Simulation summary

| Formula | Space group | Method | Slope of ln(magnetic moment) vs. ln(volume) | Inverse volume compressibility [GPa] |
|---|---|---|---|---|
| NiFeTe | No. 164 | r2SCAN+rVV10 | 0.24 | 42.8 |